Q: What does HSE06+BSE give for rhombohedral SnSrF$_6$ (R-3m, #166)?
A: The binding energy of the lowest Q = 0 exciton is 1.856 eV, the energy of the first bright exciton is 5.945 eV and the 589 nm refractive index with excitonic contributions included is 1.571.

Q: What does r2SCAN meta-GGA give for monoclinic Sn$_2$Mg$_2$NaK$_3$ (Pm, #6)?
A: The calculated band gap is 0.26 eV.

Q: What does HSE06 + SOC give for SrGaGeH (P3m1)?
A: The ratio of electrical conductivity to relaxation time at 600 K without doping is 0.00063 ×10¹⁸ per Ω m s and the ratio of electrical conductivity to relaxation time at 900 K without doping is 0.028 ×10¹⁸ per Ω m s.

Task: estimate the r2SCAN meta-GGA result for rhombohedral Al$_3$IrHf$_2$ (R-3m, #166).
Answer: elastic tensor component C$_{11}$ 290 GPa, elastic tensor component C$_{12}$ 90.8 GPa, elastic tensor component C$_{13}$ 98.4 GPa, elastic tensor component C$_{33}$ 328 GPa, elastic tensor component C$_{44}$ 115 GPa and elastic tensor component C$_{14}$ 5.2 GPa

Task: estimate the WC result for hexagonal NiRhTa (P6$_3$/mmc, #194).
Answer: calculated band gap 0.00 eV

Q: What does r²SCAN+D3(BJ) give for trigonal Al$_3$Cu$_2$ (P-3m1, #164)?
A: The near-Fermi-level density of states (DOS, window half-width ≈ 0.2 eV) is 0.216 states/eV per atom.

Q: What does r2SCAN meta-GGA give for orthorhombic SnInIrCa (Amm2, #38)?
A: The optical reflectivity R at 450 nm is 43 %, the optical reflectivity R at 550 nm is 45 %, the optical reflectivity R at 633 nm is 50 % and the optical reflectivity R at 650 nm is 51 %.

Task: estimate the r2SCAN meta-GGA result for Zn3MoN4 (Pmn21) (-3% biaxial strain in the (001) plane).
Answer: lowest q = 0 optical phonon frequency ν$_{opt}$ (minus sign if imaginary) 107.0 1/cm, mean electronic dielectric constant ε$_∞$ 7.140 and zero-frequency electronic refractive index (directional average) 2.672

Q: What does DFT (PBEsol) give for AuZn (P-6m2)?
A: The lowest q = 0 optical phonon frequency ν$_{opt}$ (minus sign if imaginary) is 147.2 1/cm.

Task: estimate the MACE-MPA-0 (machine-learned potential) result for orthorhombic PtSrO$_3$ (Imma, #74) (ε$_{biax}$ = -1% in the (100) plane).
Answer: lowest q = 0 optical phonon frequency ν$_{opt}$ (minus sign if imaginary) -52.89 1/cm

Task: estimate the r2SCAN meta-GGA result for rhombohedral IrLaH$_6$ (R-3m, #166).
Answer: energy offset between the first and second valence bands 0.00 eV

Task: estimate the EAM (force field) result for hexagonal Cu$_5$Ta (P-62m, #189).
Answer: lowest q = 0 optical phonon frequency ν$_{opt}$ (minus sign if imaginary) 101.1 1/cm